Computed values

Y2TiIrSi2 [P-4m2] | hybrid DFT (HSE06) (remark: another spin order may be lower) | total spin moment 1.46 μB per formula unit
SiHBr₃·H₂O [P1] | r2SCAN+D4 | magnetic moment 0.00 μB/formula unit
Cu₃Rb₃P₂ [R3̄m] | DFT (r2SCAN) | net magnetic moment 0.00 μB/formula unit
rhombohedral Bi₂Se₃ [R3̄m] | rev-vdW-DF2 | total spin moment 0.00 μB/formula unit
Mn₂NbScGe₂ [Pmn2₁] | DFT (PBE) | net moment 0.00 μB/formula unit
GaLiK₂F₆ [Fm3̄m] | DFT (r2SCAN) | total magnetic moment 0.00 μB per formula unit
Cr₃Sr₂As₂O₂ [I4̄m2] | DFT (LDA) (remark: another spin order may be lower) | magnetic moment 3.29 μB per formula unit
AlSiO2N [Cc] | DFT (r2SCAN) | net magnetisation 0.00 μB per formula unit
D03 Fe3Ga [Fm-3m] | DFT (r2SCAN) | total spin moment 7.67 μB per formula unit
CoNiCuAl [F-43m] | DFT (r2SCAN) | magnetic moment 0.00 μB/formula unit
SbTe2 [C2/m] | r2SCAN+D4 | magnetic moment per formula unit 0.00 μB
BeLi₂GeS₄ [Pc] | DFT (r2SCAN) | total spin moment 0.00 μB/formula unit